According to r²SCAN+rVV10, MgNiIn4Al4F30 in P-1 has a unit cell volume of 481.6 Å³ and a number of atoms in the cell of 40.

According to PET-OMAD-S+D3(BJ) (machine-learned potential), ordered Mg0.25Zn0.75Te in P3m1 has a unit cell volume of 225.3 Å³ and a number of atoms in the cell of 8.

According to vdW-DF3-opt2, CoGe2 in I4/mcm has a unit cell volume of 166.0 Å³, a number of atoms in the cell of 12 and a volume per atom of 13.83 Å³.

According to B3LYP, Ge2SnS3 in P-3m1 has a cell volume V of 137.0 Å³, a number of atoms in the cell of 6 and a volume per atom of 22.83 Å³.